DFT results

Pb2ZnO2I2 (space group C2/m, monoclinic) by DFT (LDA) => volume of the unit cell 315.9 Å³, number of atoms in the cell 14, volume per atom 22.56 Å³
HfFe2Al (space group Pm-3m, cubic) by PET-OMat-S (machine-learned potential) => volume of the conventional unit cell (Z = 4) 219.0 Å³, volume per atom 13.69 Å³
MgLiSn (space group F-43m, cubic) by DFT-PBE => conventional cell volume 265.6 Å³, number of atoms in the cell 12
K2Be5C3N8 (space group Pmm2, orthorhombic) by r2SCAN+rVV10 => cell volume 245.5 Å³, number of formula units Z 1